When tetragonal BaIr2Si2 (barium iridium silicide) in I4/mmm is calculated with r2SCAN, the total magnetic moment is 0.00 μB per formula unit. When monoclinic PbB2O3F2 in C2/m is calculated with r2SCAN+rVV10, the total spin moment is 0.00 μB per formula unit. When hexagonal Rh-Ga compound RhGa in P6_3/mmc is calculated with r2SCAN, the net moment is 0.00 μB/formula unit. When rhombohedral MgIrO3 (magnesium iridium oxide) in R-3 is calculated with r2SCAN (remark: the magnetic order is undecided), the net moment per formula unit is 1.0 μB.